Simulation summary

crystal	theory	remark	result
Ir(111)–orthorhombic perovskite-type YAlO$_3$(001) interface	r2SCAN+rVV10 with HSE06 band edges	-	electron barrier 3.84 eV
Fe3Si on 4H-SiC(0001)	r2SCAN with HSE06 band edges	this method failed its lab check	electron barrier 1.15 eV; hole barrier 1.98 eV
SiGe(001) covered by ErSi	r2SCAN with HSE06 band edges	4f levels left out	electron barrier 0.59 eV; hole barrier 0.44 eV
Fm-3m Pt(111) on R-3 ZnPdF6(01-12)	r2SCAN+rVV10 with HSE06 band edges	this method failed a lab check: a barrier's change between two metals on one substrate	electron barrier 0.65 eV; hole barrier 3.25 eV